* CB<sub>4</sub>Cl<sub>6</sub>O (R3m, rhombohedral): SevenNet-0+D3(BJ) (machine-learned potential) lowest zone-center optical phonon frequency (negative if imaginary) -26.45 cm⁻¹
* V<sub>2</sub>MoRh (Fm-3m, cubic): SG4 lowest zone-center optical phonon frequency (negative if imaginary) 173.3 cm⁻¹